First-principles data

## ScZnAl2 (space group P4/mmm)
linear response in r²SCAN results
dimensionless e-ph coupling constant: 0.20

## V₄CP₃ (space group P6₃/mmc, #194)
linear response in PBEsol results
dimensionless e-ph coupling constant: 0.24

## Sc₄Pd₃Cu (space group P4/mmm, #123)
linear response in PBEsol results
dimensionless e-ph coupling constant: 0.35